Computed values

Cu2Hf3Se8Tl2 (C2/m, no. 12) by r2SCAN+rVV10 => cell volume V (Z = 2) 720.0 Å³
B6BiFeO18Sr6 (R-3, no. 148) by r²SCAN => cell volume V (hexagonal axes, 96 atoms) 1204 Å³
Al2Ga3N6Y (P-4m2, no. 115) by PET-OMAD-S (machine-learned potential) => cell volume V 144.1 Å³, number of formula units Z 1
WNb2CN2 (Immm) by MACE-MPA-0 (machine-learned potential) => cell volume V (12 atoms) 130.2 Å³, volume per atom 10.85 Å³
Ag2BiIn4SbTe4 (C222, no. 21) by DFT-LDA => cell volume V 801.7 Å³, number of atoms in the cell 24
ilmenite-type MgO3Ti by PBE+D3 => cell volume V (hexagonal axes, 30 atoms) 308.1 Å³, volume per atom 10.27 Å³
ZnTiGeO5 (C2/c) by r²SCAN => cell volume V (Z = 4) 388.2 Å³
Bi3CoMg2Ti3 (P63/mcm, no. 193) by r2SCAN+rVV10 => cell volume V (18 atoms) 366.1 Å³
BaSbO3 (R-3) by r2SCAN+rVV10 => cell volume V (hexagonal axes) 454.8 Å³, number of formula units Z 6, volume per atom 15.16 Å³
Bi2ScAlO6 (P4/mmm) by GGA-PBE => cell volume V (10 atoms) 123.4 Å³
Ga2MgN4Sn (Pc, no. 7) by r2SCAN+rVV10 => cell volume V (Z = 2) 199.5 Å³
AlN4ScY2 (Pmm2, no. 25) by HSE => cell volume V 98.13 Å³, number of atoms in the cell 8